According to DFT-r2SCAN, Co<sub>2</sub>Ni<sub>5</sub> [No. 12] has a bulk modulus B<sub>0</sub> of 220 GPa.